C24H24Cl6Sb in P-1 by r2SCAN+rVV10 → convex hull distance ΔE_hull 93 meV atom⁻¹, cohesive energy E_c 4.76 eV per atom, electronic density of states at the Fermi level N(E_F) 0.04 per eV per atom, γ_band 6.0 mJ/(mol K²), density ρ 1.78 g/cm3, DFT+SOC formation energy -0.178 eV per atom
LaAgZnGa₂ intermetallic in I4̄m2 by r²SCAN → convex hull distance ΔE_hull 16 meV atom⁻¹, cohesive energy E_c 3.32 eV per atom, electronic density of states at the Fermi level N(E_F) 0.35 per eV per atom, γ_band 4.15 mJ/(mol K²), density ρ 7.38 g/cm3
strontium calcium phosphide Sr₂Ca₆P in Fm3̄m by r²SCAN → convex hull distance ΔE_hull 71 meV atom⁻¹, cohesive energy E_c 2.47 eV per atom, electronic density of states at the Fermi level N(E_F) 0.69 per eV per atom, γ_band 14.58 mJ/(mol K²), density ρ 1.97 g/cm3
lanthanum silver telluride La₅AgTe₄ in Immm by r2SCAN+rVV10 → convex hull distance ΔE_hull 31 meV atom⁻¹, cohesive energy E_c 4.92 eV per atom, electronic density of states at the Fermi level N(E_F) 0.64 per eV per atom, γ_band 15.0 mJ/(mol K²), density ρ 6.56 g/cm3, DFT+SOC formation energy -1.487 eV per atom
Fe₃Co intermetallic in Cmmm by r²SCAN → convex hull distance ΔE_hull 4 meV atom⁻¹, cohesive energy E_c 4.81 eV per atom, electronic density of states at the Fermi level N(E_F) 0.38 per eV per atom, γ_band 3.56 mJ/(mol K²), density ρ 8.20 g/cm3
titanium tantalum gold carbide Ti₂TaAuC in P4/mmm by r²SCAN → convex hull distance ΔE_hull 106 meV atom⁻¹, cohesive energy E_c 6.23 eV per atom, electronic density of states at the Fermi level N(E_F) 0.79 per eV per atom, γ_band 9.25 mJ/(mol K²), density ρ 10.89 g/cm3, DFT+SOC formation energy -0.581 eV per atom
La8RuRh2 in C2/m by r²SCAN → convex hull distance ΔE_hull 70 meV atom⁻¹, cohesive energy E_c 4.80 eV per atom, electronic density of states at the Fermi level N(E_F) 0.96 per eV per atom, γ_band 24.9 mJ/(mol K²), density ρ 6.41 g/cm3
ErCd intermetallic in Pm3̄m by r²SCAN → convex hull distance ΔE_hull 0.0 meV atom⁻¹, electronic density of states at the Fermi level N(E_F) 0.74 per eV per atom, γ_band 3.48 mJ/(mol K²), density ρ 9.28 g/cm3
Mg₅In₂Al intermetallic in I4/mmm by r²SCAN → convex hull distance ΔE_hull 47 meV atom⁻¹, cohesive energy E_c 2.18 eV per atom, electronic density of states at the Fermi level N(E_F) 0.39 per eV per atom, γ_band 7.36 mJ/(mol K²), density ρ 3.61 g/cm3
Zr2Fe3Al in R-3m by r²SCAN → convex hull distance ΔE_hull 15 meV atom⁻¹, cohesive energy E_c 5.12 eV per atom, electronic density of states at the Fermi level N(E_F) 0.78 per eV per atom, γ_band 11.04 mJ/(mol K²), density ρ 6.81 g/cm3
Nb2CrFe in P4/mmm by r²SCAN → convex hull distance ΔE_hull 124 meV atom⁻¹, cohesive energy E_c 5.15 eV per atom, electronic density of states at the Fermi level N(E_F) 0.63 per eV per atom, γ_band 5.88 mJ/(mol K²), density ρ 8.31 g/cm3
LaNiPdSbAs in P4/nmm by r²SCAN → convex hull distance ΔE_hull 50 meV atom⁻¹, cohesive energy E_c 4.51 eV per atom, electronic density of states at the Fermi level N(E_F) 0.39 per eV per atom, γ_band 4.60 mJ/(mol K²), density ρ 8.40 g/cm3, DFT+SOC formation energy -0.890 eV per atom
HfPd₃In₂ intermetallic in Cmmm by r²SCAN → convex hull distance ΔE_hull 32 meV atom⁻¹, cohesive energy E_c 4.57 eV per atom, electronic density of states at the Fermi level N(E_F) 0.30 per eV per atom, γ_band 4.26 mJ/(mol K²), density ρ 11.32 g/cm3, DFT+SOC formation energy -0.660 eV per atom
Zr₂Ir₂Ga intermetallic in C2/c by r²SCAN → convex hull distance ΔE_hull 89 meV atom⁻¹, cohesive energy E_c 6.55 eV per atom, electronic density of states at the Fermi level N(E_F) 0.68 per eV per atom, γ_band 8.00 mJ/(mol K²), density ρ 11.94 g/cm3, DFT+SOC formation energy -0.856 eV per atom
titanium iron antimonide TiFeSb in Pnma by r²SCAN → convex hull distance ΔE_hull 113 meV atom⁻¹, cohesive energy E_c 4.23 eV per atom, electronic density of states at the Fermi level N(E_F) 0.38 per eV per atom, γ_band 2.67 mJ/(mol K²), density ρ 7.31 g/cm3, DFT+SOC formation energy -0.263 eV per atom
LaAuSb in P63/mmc by r2SCAN+rVV10 → convex hull distance ΔE_hull 4 meV atom⁻¹, cohesive energy E_c 4.72 eV per atom, electronic density of states at the Fermi level N(E_F) 0.04 per eV per atom, γ_band 0.24 mJ/(mol K²), density ρ 9.50 g/cm3, DFT+SOC formation energy -1.119 eV per atom